Computed values

Crystal, Space group, Functional, Remark, Result
ZnMnTe2, P-4m2, r2SCAN+rVV10, -, magnetic moment per formula unit 0.00 μB
Mg2ZnS3, Cmc21, r2SCAN+rVV10, -, M_tot per f.u. 0.00 μ_B
MgVSi2O6, C2/c, r2SCAN+U, -, net moment per formula unit 0.00 μB
TiReSi, P-62m, r²SCAN, -, M_tot per f.u. 0.00 μ_B
CsLi3TiS4, P21/m, HSEsol, -, total magnetic moment per formula unit 0.00 μB
ZrFeH, Pmma, r2SCAN+rVV10, another spin order may be lower, magnetic moment 1.05 μB per formula unit
TaO2 (tantalum(IV) oxide), P21/c, r²SCAN, -, total spin moment per formula unit 0.00 μB
Ba2AlNbO6, P-3m1, r²SCAN, -, magnetic moment 0.00 μB/formula unit
Co3Pb2Al, I4/mmm, EV93, another spin order may be lower, total magnetic moment 2.17 μB per formula unit
Nb2CrFe3, P63/mmc, BEEF-vdW, -, magnetic moment per formula unit 1.93 μB
MnIr3O8, R-3m, GAM, doubtful, total spin moment 0.30 μB/formula unit
perovskite strontium ferrate(IV), -, SCAN, -, magnetic moment per formula unit 3.94 μB
CoNiPt, Imm2, r²SCAN, -, magnetic moment 3.10 μB per formula unit
Sr2Bi3Fe3O12, P1, r²SCAN, -, net moment 5.0 μB/formula unit
perovskite ErGaO3, -, GGA-PBE, 4f moments left out, magnetic moment per formula unit 0.00 μB
Mn2Fe3NiB3, Fmmm, r²SCAN, the magnetic order is undecided, magnetic moment per formula unit 0.00 μB